We ran r2SCAN, quasi-harmonic to first order, at constant pressure, with the electrons' part, if any on Ti₄W₈Au₃ in I4/mmm and found that its CP (r²SCAN, T = 300 K) is 362 J/(mol K). We ran r2SCAN, quasi-harmonic to first order, at constant pressure, with the electrons' part, if any on Sc₂TiN₃ in I4/mmm and found that its CP (r²SCAN, T = 300 K) is 114.6 J/(mol K). We ran r2SCAN, quasi-harmonic to first order, at constant pressure, with the electrons' part, if any on Li₄ZnGa₂ in R3m and found that its CP (r²SCAN, T = 300 K) is 161.7 J/(mol K). We ran r2SCAN, quasi-harmonic to first order, at constant pressure, with the electrons' part, if any on Li6V2O7 in P-1 and found that its CP (r²SCAN, T = 300 K) is 279 J/(mol K). We ran r2SCAN, quasi-harmonic to first order, at constant pressure, with the electrons' part, if any on BaLa₂ZnO₅ in I4/mcm and found that its CP (r²SCAN, T = 300 K) is 200.7 J/(mol K). We ran r2SCAN+rVV10, quasi-harmonic to first order, at constant pressure, with the electrons' part, if any on InSCl in Pmmn and found that its CP (r²SCAN, T = 300 K) is 70.5 J/(mol K). When YNbN2 in P63/mmc is calculated with r2SCAN, quasi-harmonic to first order, at constant pressure, with the electrons' part, if any, the CP (r²SCAN, T = 300 K) is 76.0 J/(mol K). When warwickite-type MgGaO(BO₃) is calculated with r2SCAN, quasi-harmonic to first order, at constant pressure, with the electrons' part, if any, the CP (r²SCAN, T = 300 K) is 115.5 J/(mol K). When CaSnO3 in Cmcm is calculated with r2SCAN, quasi-harmonic to first order, at constant pressure, with the electrons' part, if any, the CP (r²SCAN, T = 300 K) is 99.5 J/(mol K). We ran r2SCAN, quasi-harmonic to first order, at constant pressure, with the electrons' part, if any on Sc₃Ni₈Ag in R3m and found that its CP (r²SCAN, T = 300 K) is 289 J/(mol K). We ran r2SCAN, quasi-harmonic to first order, at constant pressure, with the electrons' part, if any on Sc₅Si₂Te₂ in Cmce and found that its CP (r²SCAN, T = 300 K) is 216.9 J/(mol K). When scheelite-type YAsO₄ is calculated with r2SCAN, quasi-harmonic to first order, at constant pressure, with the electrons' part, if any, the CP (r²SCAN, T = 300 K) is 109.8 J/(mol K). In the lab, YAsO4 (I41/amd) shows a heat capacity of 120.75 J/(mol K) (single crystal, 298.15 K).